LaNi<sub>3</sub> (R-3m) by r²SCAN (remark: the magnetic order is undecided) -> total spin moment 0.29 μB/formula unit
TiCoGa<sub>5</sub> (P4/mmm) by r²SCAN -> magnetic moment 0.00 μB per formula unit
La12CoNiSb10Te2 (Pmm2) by r²SCAN -> total spin moment per formula unit 1.67 μB
LiHf2N3 (Cmcm) by GGA-PBE -> net magnetic moment 0.00 μB/formula unit
NiSiO<sub>3</sub> (R-3) by DD-RSH-CAM (remark: other calculations of this phase find no net moment) -> net magnetic moment 2.0 μB per formula unit
ReTcB<sub>4</sub> (Pmm2) by r²SCAN -> magnetic moment 0.00 μB/formula unit
vacancy-ordered double perovskite Cs<sub>2</sub>PdBr<sub>6</sub> by r2SCAN+rVV10 -> magnetic moment 0.00 μB per formula unit
CePt (Pm-3m) by AM05 (remark: doubtful: the run may have ended in a false, metastable or unconverged electronic or spin state) -> net moment m per formula unit 0.00 Bohr magnetons
GdY<sub>3</sub>COCl<sub>4</sub> (P3m1) by r²SCAN -> net moment m per formula unit 0.00 Bohr magnetons
SiAs<sub>2</sub> (P-31m) by r2SCAN+rVV10 -> net magnetic moment 0.00 μB/formula unit
Zr<sub>7</sub>SnO<sub>16</sub> (P1) by r²SCAN -> net moment m per formula unit 0.00 Bohr magnetons
BiTeI (P4<sub>2</sub>/mmc) by r2SCAN+rVV10 -> net moment m per formula unit 0.00 Bohr magnetons
CsKMnH6 (F-43m) by GGA-PBEsol (remark: another spin order may be lower) -> magnetic moment 3.00 μB per formula unit
GaSn<sub>2</sub>Bi (I-42d) by r2SCAN+rVV10 -> total spin moment 0.00 μB per formula unit
RbMgMnSb<sub>2</sub> (Cmme) by r²SCAN -> net moment per formula unit 4.0 μB
Pb<sub>3</sub>Te<sub>4</sub> (R-3m) by r2SCAN+rVV10 -> magnetic moment 0.00 μB per formula unit
UTiO<sub>5</sub> (P2<sub>1</sub>) by r2SCAN+rVV10 -> magnetic moment 0.00 μB per formula unit
MgFeO<sub>2</sub> (Pmmm) by GGA-PBEsol -> total magnetic moment 0.00 μB per formula unit
NaBiGeTe<sub>3</sub> (P3m1) by r2SCAN+rVV10 -> total spin moment 0.00 μB/formula unit
pyrite-type MgO<sub>2</sub> by r²SCAN -> total magnetic moment 0.00 μB/formula unit
ZnNi(CN)<sub>4</sub> (P4<sub>2</sub>/mmc) by r²SCAN -> magnetic moment per formula unit 0.00 μB
Pd2C (Cmcm) by r²SCAN (remark: the magnetic order is undecided) -> net moment m per formula unit 0.50 Bohr magnetons
Mg5Si (Cmcm) by r²SCAN -> net moment m per formula unit 0.00 Bohr magnetons
VMo2PtSe8 (P2/m) by SOGGA (remark: another spin order may be lower) -> total spin moment 1.24 μB per formula unit
ScTi<sub>4</sub>C<sub>4</sub>O (I4/mmm) by r²SCAN -> net moment 0.00 μB/formula unit
Ti<sub>3</sub>O<sub>5</sub> (C2/m) by r²SCAN -> net magnetic moment 2.0 μB per formula unit
CoB2GeO6 (R-3) by PBE+U -> total magnetic moment 3.0 μB per formula unit
CoNi<sub>2</sub>Cu<sub>2</sub> (R3m) by LDA (remark: another spin order may be lower) -> magnetic moment 2.06 μB/formula unit
Be2PN3 (Cc) by r²SCAN -> magnetic moment 0.00 μB/formula unit
Fe4C (Pm-3m) by PW91 -> total magnetic moment 7.58 μB/formula unit
LaBO<sub>3</sub> (Pnma) by HSE -> magnetic moment per formula unit 0.00 μB
NaFeO<sub>2</sub> (P4<sub>1</sub>2<sub>1</sub>2) by r2SCAN+U -> net moment 0.00 μB/formula unit